First-principles data

| formula | space group | method | remark | result |
|---|---|---|---|---|
| HfMnGaC | P-6m2 | PBEsol | - | volume of the conventional unit cell 105.6 Å³; number of atoms in the cell 8 |
| Co2LaGeSi | I4mm, no. 107 | MACE-MPA-0 (machine-learned potential) | - | volume of the conventional unit cell 166.4 Å³; number of formula units Z 2 |
| In5GaP4Sb2 | C222 | LDA | - | volume of the conventional unit cell 639.2 Å³; number of atoms in the cell 24; volume per atom 26.63 Å³ |
| CO | P213 | vdW-DF3-opt2 | - | volume of the conventional unit cell (Z = 4) 161.1 Å³; volume per atom 20.14 Å³ |
| ruthenium dioxide (RuO2) | C2/m, no. 12 | r²SCAN | - | volume of the conventional unit cell 199.8 Å³; number of atoms in the cell 18 |
| ZnSnCuO3 | P4mm, no. 99 | rev-vdW-DF2 | - | volume of the conventional unit cell (12 atoms) 181.1 Å³ |
| aluminum antimonide (AlSb) | R-3m, no. 166 | PET-OMAD-S (machine-learned potential) | - | volume of the conventional unit cell (hexagonal axes) 133.1 Å³; number of formula units Z 3 |
| CoTa2 | I4/mcm, no. 140 | r²SCAN | - | volume of the conventional unit cell 184.0 Å³; number of formula units Z 4 |
| Sn6HgCa | Fm-3m, no. 225 | r²SCAN | - | volume of the conventional unit cell 860.5 Å³; number of atoms in the cell 32 |
| Au3Al2GaSe6 | Cm | PBEsol | - | volume of the conventional unit cell 597.6 Å³; number of atoms in the cell 24 |
| face-centered cubic lanthanum | - | PBE | - | volume of the conventional unit cell 147.1 Å³; number of atoms in the cell 4 |
| InBiBa2Se5 | Pnma, no. 62 | r2SCAN+rVV10 | - | volume of the conventional unit cell (36 atoms) 1125 Å³ |
| CsSi2BO6 | Cc, no. 9 | r²SCAN | - | volume of the conventional unit cell (40 atoms) 641.2 Å³ |
| IrAuF7 | Imma, no. 74 | PBE | - | volume of the conventional unit cell (36 atoms) 743.0 Å³ |
| Ag3AsSe4 | Pmn21, no. 31 | r²SCAN | - | volume of the conventional unit cell (16 atoms) 405.1 Å³ |
| Pt2Mo2S5Te3 | P3m1, no. 156 | HSE06+D3(BJ) | - | volume of the conventional unit cell 230.3 Å³; number of atoms in the cell 12 |
| Mg3CaF8 | Pm-3m, no. 221 | revPBE | - | volume of the conventional unit cell 142.2 Å³; number of formula units Z 1; volume per atom 11.85 Å³ |
| LuPrSe3 | Cmcm, no. 63 | revPBE | - | volume of the conventional unit cell 545.4 Å³; number of atoms in the cell 20 |
| AlGa2In2As5 | I-4m2, no. 119 | r2SCANh+SOC | - | volume of the conventional unit cell 495.2 Å³; number of formula units Z 2 |
| PdY | Pnma, no. 62 | r²SCAN | - | volume of the conventional unit cell (8 atoms) 178.0 Å³ |
| CdMg2SeTe2 | I-4m2 | r²SCAN | - | volume of the conventional unit cell 378.9 Å³; number of formula units Z 2 |
| RhBaSi3 | Fmm2, no. 42 | BEEF-vdW | - | volume of the conventional unit cell 392.0 Å³; number of atoms in the cell 20; volume per atom 19.60 Å³ |
| antiperovskite PtCr3N | - | r²SCAN | not the ground state; doubtful | volume of the conventional unit cell 55.20 Å³; number of atoms in the cell 5; volume per atom 11.04 Å³ |
| Al6Rh2CoRu3 | Cmmm, no. 65 | PBEsol | doubtful: it relaxed to a cell whose proportions differ from the given one's by over 8% | volume of the conventional unit cell 309.2 Å³; number of atoms in the cell 24; volume per atom 12.88 Å³ |